Computed values

crystal, symmetry, theory, result
Ca3PtSi3, "C2/m, No. 12", r²SCAN, mean Bader atomic volume of calcium 14.1 Å^3; mean Bader atomic volume of platinum 27.7 Å^3; mean Bader atomic volume of silicon 26.8 Å^3
Mn3O5F, "P-1, No. 2", r²SCAN+U, mean Bader atomic volume of manganese 7.0 Å^3; mean Bader atomic volume of oxygen 11.3 Å^3; mean Bader atomic volume of fluorine 10.8 Å^3